Calculated properties

Calculations on ordered Cd0.5Zn0.5SnAs2 (I-4) with r2SCAN+rVV10 yield an electron effective mass of 0.02 mₑ.
With r2SCAN shifted to the HSE06 gap, we obtain for K4CaZn3F12 (Im-3m) a static refractive index n(0) of 1.45, an ε∞ of 2.11, an optical constant n at 589 nm of 1.46, an Abbe number of 99, a direct absorption onset at α = 1 μm⁻¹ of 8.57 eV and a calculated onset–gap separation (E_onset − E_gap) of 1.72 eV.